DFT results

[DFT (r2SCAN)] CaAgAs [P6̄2m, no. 189] (remark: without LO-TO splitting): highest-frequency Γ mode without LO–TO splitting = 238 cm⁻¹
[DFT (r2SCAN)] KH₃F₄ [R3̄c, no. 167] (remark: without LO-TO splitting): highest-frequency Γ mode without LO–TO splitting = 3189 cm⁻¹